First-principles data

Nb2Ru (No. 164) / GGA-PBEsol (remark: without LO-TO splitting) / top optical phonon: 249 cm-1
SrPt3Si2 (P6/mmm), on the lattice of SrPt3Ga2 / r²SCAN (remark: without LO-TO splitting) / top optical phonon: 289 cm-1
Zn2SnSiAs4 (I-42m), +1.6% biaxial strain in the (001) plane / GGA-PBEsol (remark: without LO-TO splitting) / top optical phonon: 389 cm-1
SrAsF (No. 63) / GGA-PBEsol (remark: without LO-TO splitting) / top optical phonon: 290 cm-1
Ga2AlBN4 (No. 111) / PET-OMAD-S (machine-learned potential) (remark: without LO-TO splitting) / top optical phonon: 753 cm-1
VW2B2 (No. 127) / PET-OMAD-S (machine-learned potential) (remark: without LO-TO splitting) / top optical phonon: 661 cm-1
Ta3Nb2 (No. 166), using the Ta3Mo2 cell parameters / PET-OMat-S (machine-learned potential) (remark: without LO-TO splitting) / top optical phonon: 211 cm-1
W3S8O (Cmmm), at 8 GPa / GGA-PBEsol (remark: without LO-TO splitting) / top optical phonon: 611 cm-1
CrAsTe (No. 29) / r²SCAN (remark: without LO-TO splitting) / top optical phonon: 257 cm-1
K2SeCl4I2 (No. 139) / DFT-LDA (remark: without LO-TO splitting) / top optical phonon: 293 cm-1
Sr2Mg2HfScAu4 (No. 21) / HSE (remark: without LO-TO splitting) / top optical phonon: 273 cm-1
HgAlTeI (No. 156) / BEEF-vdW (remark: without LO-TO splitting) / top optical phonon: 412 cm-1
MgHg2ZnTe4 (Pmm2) / MACE-MPA-0 (machine-learned potential) (remark: without LO-TO splitting) / top optical phonon: 225 cm-1
BaAl2GeS6 (No. 1) / r²SCAN (remark: without LO-TO splitting) / top optical phonon: 479 cm-1
Sc2AlGaN4 (No. 160) / r²SCAN (remark: without LO-TO splitting) / top optical phonon: 729 cm-1
PbSiGe2 (No. 25) / HSE (remark: without LO-TO splitting) / top optical phonon: 356 cm-1